Calculated properties

We ran r²SCAN on CsH3P2O6 (P-1, no. 2) (remark: without LO-TO splitting) and found that its highest-frequency Γ mode without LO–TO splitting is 2876 cm^-1. We ran r²SCAN on aluminium antimonate (Pnc2, no. 30) and found that its ΔEf is -2.28 eV atom⁻¹. We ran r²SCAN on LaAl(BO3)2 (R-3, no. 148) and found that its dE_g/dP is 37.7 meV/GPa, its calculated bandgap volume deformation potential αV is -5.79 eV, its calculated volume deformation potential of the minimum direct band gap is -5.06 eV and its bulk modulus (K) is 154 GPa. We ran HSE on Ag2InS3 (Fdd2) and found that its bandgap calculated with spin–orbit coupling (SOC) is 0.00 eV.